First-principles data

- C10H8HgI2N2S2 [C2/c]: r²SCAN+rVV10 distance to the next valence band 0.00 eV
- C₆H₁₄AgClN₂O₄ [P2₁/m, no. 11]: r²SCAN+rVV10 electron mass (at 20° from the normal to the ab plane) 0.86 m_e, electron mass (along b) 2.1 m_e, electron mass (at 20° from a) 3.2 m_e
- Ag7 O12 S1 [F4̄3m, no. 216]: r2SCAN formation energy -0.4 eV per atom
- radium osmium oxide RaOsO₃ [P6₃/mmc, no. 194], 189Os Mössbauer spectrum: r2SCAN isomer shift against a source of ¹⁸⁹Ir (Os) 1.11 mm/s
- NpTa3B4O16 [C222], (011) surface: r2SCAN surface energy 0.8 J/m²
- ZnMn2O4 [I41/amd], (001) surface, ending in half a plane of Zn over Mn2O4, from the bulk band edges: r²SCAN+U surface electron affinity 4.1 eV
- Ge4 Se1 Te3 [R3̄m, no. 166]: HSE06 theoretical least direct gap 0.30 eV
- Sc-Ir-Pt compound Sc₄IrPt₃ [Pmmm, no. 47], 193Ir Mössbauer spectrum: r2SCAN isomer shift against Ir metal (Ir) 1.40 mm/s
- cadmium zinc tin arsenide CdZnSn₂As₄ [I4̄, no. 82], temperature: 300: Boltzmann equation in the hybrid HSE06 mean width of the phonons, as a share of their frequency, at 300 K by the Boltzmann equation in HSE06 1.36 %
- Nb-V-Ag compound Nb₃V₅Ag [Imm2, no. 44]: PET-OMat-S (machine-learned potential) shear modulus (Hill average) 33.73 GPa, Young's modulus (Hill average) 94.62 GPa, Poisson's ratio (Hill average) 0.403, longitudinal speed of sound in a polycrystal 5.237 km/s, transverse speed of sound in a polycrystal 2.114 km/s, elastic Debye temperature 284.8 K
- Cmcm ScGe2(010) on Pm-3n V3Si(110): r²SCAN+rVV10 work of separation 4.54 J/m², shortest distance across 2.42 Å, contact potential 0.86 eV
- CrFeAs2 [Pnnm]: r2SCAN site moments (Cr) 2.82 μB, site moments (Fe) 2.82 μB, site moments (As) -0.12 μB
- Os(0001) on Ti-ended TiB2(0001) (aluminium diboride structure): r²SCAN+rVV10 work of separation 6.14 J/m², work of adhesion (at most twice the metal's surface energy) 6.14 J/m², contact angle 47 degrees, spacing 2.31 Å
- Sc-Mg-Ag compound ScMg₂Ag₆ [C2/c, no. 15]: r2SCAN plasma frequency 3.79 eV, rms Fermi velocity 4.94 ×10⁵ m/s, resistivity times mean free path 18.4 ×10⁻¹⁶ Ω m², lowest plasma frequency 3.63 eV, highest plasma frequency 4.01 eV, resistivity times mean free path along best axis 16.9 ×10⁻¹⁶ Ω m²
- beta-trimagnesium diarsenide, (202̄1) face: r2SCAN surface energy 0.7 J/m²
- zinc chromium fluoride ZnCrF₆ [R3̄, no. 148]: GW (G0W0@r²SCAN) distance between the two spins' valence tops 2.06 eV, distance between the two spins' conduction bottoms 1.34 eV, quasiparticle weight at valence top 0.70, quasiparticle weight at conduction bottom 0.69